[PBEsol] Fe2AlB2 (Cmmm): magnetic moment = 2.36 μB per formula unit
[PBE] CsAg (Fm-3m): magnetic moment = 0.00 μB per formula unit
[r²SCAN+rVV10] orthorhombic BiSbSe3 (Pnma): magnetic moment = 0.00 μB per formula unit
[HSE06+D3] In7AlAs8 (F-43m, cubic): magnetic moment = 0.00 μB per formula unit
[PBEsol] tetragonal La2CoO4 (I4/mmm, tetragonal) (remark: other calculations of this phase find no net moment): magnetic moment = 1.56 μB per formula unit
[r²SCAN] TiCoNi2 (Cmcm, orthorhombic): magnetic moment = 0.99 μB per formula unit
[r²SCAN] HfRhGe2 (Pbam): magnetic moment = 0.00 μB per formula unit
[optPBE-vdW] MgMnNi4Au2N2 (I4/mmm, tetragonal) (remark: not the ground state): magnetic moment = 3.53 μB per formula unit
[LAK] LaMn2Si2 (I4/mmm, tetragonal) (remark: other calculations of this phase find no net moment): magnetic moment = 7.92 μB per formula unit
[r²SCAN] Mg2NiRh (Fm-3m): magnetic moment = 0.00 μB per formula unit
[r²SCAN] BaAg2Hg2O4 (P4/nbm): magnetic moment = 0.00 μB per formula unit
[r²SCAN+U] Mn3O5 (C2/c, monoclinic) (remark: the magnetic order is undecided): magnetic moment = 11.00 μB per formula unit
[PBEsol] ZnNi3 (I4/mmm, tetragonal): magnetic moment = 1.11 μB per formula unit
[r²SCAN] spinel cadmium gallium oxide: magnetic moment = 0.00 μB per formula unit
[r²SCAN+rVV10] Nd4B4O11F2 (C2/c, monoclinic) (remark: 4f moments left out): magnetic moment = 0.00 μB per formula unit
[r²SCAN] aragonite-type lanthanum orthoborate: magnetic moment = 0.00 μB per formula unit